Computed values

According to PBEsol+U, CaV2O5 in Pmmn has an εs of 9.9.
At the r2SCAN meta-GGA level, HoPtGe2 in Immm shows a Ho 5d partial density of states at the Fermi level per eV per Ho atom of 0.37, a Pt 5d partial density of states at the Fermi level per eV per Pt atom of 0.14, a Ge 4s partial density of states at the Fermi level per eV per Ge atom of 0.029 and a Ge 4p partial density of states at the Fermi level per eV per Ge atom of 0.19.
At the r2SCAN meta-GGA level, YFe2GaC in Cmcm shows a magnetic moment of 0.00 Bohr magnetons per atom.
According to HSE06 hybrid DFT, Cs2NaCuF6 in Fm-3m has a calculated bandgap of 4.06 eV.
At the TM level, ScCoZn in P31m shows a near-Fermi-level density of states (DOS, window half-width ≈ 0.4 eV) of 0.777 states/eV per atom.
According to r2SCAN meta-GGA, HfPd9Ga2 in P4/mmm has a heat of formation of -0.62 eV per atom.
According to r2SCAN meta-GGA, Ca2RhPd3Ge4 in P-4m2 has a volume of 18.4 Å³ per atom.
According to r²SCAN+rVV10 and HSE06, Ag(NO3)2 in P21/c has a wavenumber of the most intense infrared band of 1209 1/cm, an infrared intensity IIR of the strongest IR-active phonon of 4188 km/mol, an IR intensity summed over all modes of 7822 km/mol and a highest longitudinal-optic (LO) polar mode frequency of 1529 1/cm.
At the r2SCAN meta-GGA level, the (0001) surface of Hf3TaC4 in R-3m (ending in half a plane of Ta over C) shows a vertical relaxation of surface tantalum (negative towards the centre of the slab) of -0.29 Å.
According to r2SCAN meta-GGA, Sc4NbGa3 in I4/mcm has a magnitude of the Nb quadrupole coupling constant of 104 MHz and a highest nuclear quadrupole resonance frequency of niobium of 17.3 MHz.
At the r2SCAN meta-GGA level, Cu15Zn4Ge in P4/mmm shows a volume of 12.0 Å³ per atom.
According to r2SCAN meta-GGA, YbAl2S4 in Cccm has an elastic shear modulus of 28.2 GPa, an E of 70.4 GPa, a Poisson coefficient of 0.25, a crystallographic density Dx of 3.90 g/cm3, a K of 43.8 GPa and an elastic anisotropy (universal index) of 0.98.
At the r²SCAN and HSE06 level, monoclinic Ba2CuSi2O7 shows a wavenumber of the most intense infrared band of 906 1/cm, an infrared intensity IIR of the strongest IR-active phonon of 1824 km/mol, an IR intensity summed over all modes of 7831 km/mol and a highest longitudinal-optic (LO) polar mode frequency of 1048 1/cm.
According to r²SCAN+rVV10, Ce2GeCl2 in P-3m1 has an electron effective mass m* of 0.49 m0.
According to r2SCAN meta-GGA, SrZrTeO6 in P312 has a me* (DOS) of 0.61 m0, a conduction band effective density of states Nc at room temperature of 1.2e+19 per cm³, an energy difference between the first and second conduction bands of 2.50 eV, an effective hole mass of 8.6 m0, a hole density-of-states effective mass of 14 m0 and an effective density of states in the valence band at room temperature of 1.3e+21 per cm³.
According to r²SCAN+U+rVV10, CsTlFe2I8 in P-3 has a convex hull distance ΔE_hull of 58 meV per atom, a crystallographic density Dx of 4.64 g/cm3 and a heat of formation with spin-orbit effects included of -0.578 eV per atom.
According to r²SCAN+rVV10, I41/a SrMoO4(101) on P-62m SrAs(10-10) has a work of separation of 0.703 J/m2, a shortest film–substrate distance of 2.59 Å and an interfacial dipole energy of -1.05 eV.
At the r2SCAN meta-GGA level, a neutral calcium vacancy defect (Vac_Ca) in grossite calcium dialuminate (calcium-rich environment) shows a ΔEf of 11.24 eV.
At the r2SCAN meta-GGA level, NaTaS6 in Cc shows a me* (DOS) of 7.5 m0, a conduction band effective density of states Nc at room temperature of 5.1e+20 per cm³, an energy difference between the first and second conduction bands of 0.02 eV, an effective hole mass of 3.7 m0, a hole density-of-states effective mass of 5.5 m0 and an effective density of states in the valence band at room temperature of 3.3e+20 per cm³.
According to r²SCAN+rVV10, the (0 0 1) surface plane of FeSeS in P213 (film thickness 5.5 Å) has a conduction band minimum below the vacuum level of 4.30 eV.
According to r2SCAN meta-GGA, Lu5In3O in I4/mcm has a Vzz at the O nucleus of 0.40 ×10²¹ V/m², an asymmetry parameter of the electric field gradient at O of 0.00, a magnitude of the O quadrupole coupling constant of 0.250 MHz and a highest nuclear quadrupole resonance frequency of oxygen of 0.075 MHz.
At the HSE06+BSE level, SrPbMg2O2S2 in P3m1 shows an Eb (lowest direct exciton) of 0.559 eV, a photon energy of the first optically allowed exciton resonance of 3.443 eV and an index of refraction n at a wavelength of 589 nm accounting for electron-hole attraction of 2.412.
At the r2SCAN meta-GGA level, InZr4N3 in P63/mmc shows an elastic shear modulus of 113 GPa, an E of 281 GPa, a Poisson coefficient of 0.25, a crystallographic density Dx of 7.36 g/cm3, a K of 184 GPa and an elastic anisotropy (universal index) of 0.04.
According to r²SCAN+SOC, negative charge carriers (e⁻) in GeSbTe3 in R-3 (remark: The undoped crystal's own electrons and holes change the coefficient by 10 μV/K or more up to 10¹⁸ per cm³ at 600 K and up to 10¹⁹ at 900 K, and the second set's often at heavier doping and lower temperature too. Those values hang on the gap, and on giving electrons and holes the same relaxation time. r2SCAN usually makes a gap too narrow. HSE06 gives these bands a gap of 0.34 eV) has a (PF/τ)_max (300 K) of 21 ×10¹⁰ W/(m K² s), a (PF/τ)_max (600 K) of 46 ×10¹⁰ W/(m K² s) and a (PF/τ)_max (900 K) of 58 ×10¹⁰ W/(m K² s).
According to r²SCAN+rVV10 shifted to the HSE06 gap, CsCuICl6 in P1 has an index of refraction at 589 nm along a principal axis tilted 49° from a of 1.68, an index of refraction at 589 nm along a principal axis tilted 52° from a of 2.17 and an index of refraction at 589 nm for light polarized 41° from the c-axis of 2.26.
According to HSE06 hybrid DFT, the (1 0 0) surface plane of KTb2CuS4 in Cmcm (KTb2CuS4 termination above KTb2CuS4, from the bulk band edges) (remark: 4f levels left out) has an E_vac − E_VBM of 5.08 eV.
At the HSE06 hybrid DFT level, Na3ThF7 in Cm shows a calculated bandgap of 8.05 eV.
According to r2SCAN meta-GGA, CaAg3Al in P63/mmc has a hyperbolic bandwidth of 0.00 eV and a mean imaginary part of the interband dielectric function from 800 to 2500 nm of 45.
At the r2SCAN meta-GGA level, Mg4AgZn in I422 shows a density of states at the Fermi level of 0.31 per eV per atom.
At the r2SCAN meta-GGA level, Sr2NiHfS5 in Cmc21 shows an elastic shear modulus of 26.6 GPa, an E of 68.1 GPa, a Poisson coefficient of 0.28, a crystallographic density Dx of 4.70 g/cm3, a K of 50.2 GPa and an elastic anisotropy (universal index) of 0.67.
According to r²SCAN+rVV10 with HSE06 band edges, the titanium dioxide (100) [P42/mnm]/scandium vanadate (110) [I41/amd] heterojunction, fit 2 has a barrier height for holes going from the film to the substrate of 0.652 eV and a barrier height for electrons going from the substrate to the film of -0.113 eV.
At the r²SCAN+D3(BJ) level, Pt3ZrTeSe7 in P3m1 (P = 0.5 GPa) shows a volume of 22.4 Å³ per atom.